BeZnGe2N4 (I-4, #82) was studied in PET-OMat-S (machine-learned potential), where its bulk modulus equals 173 GPa.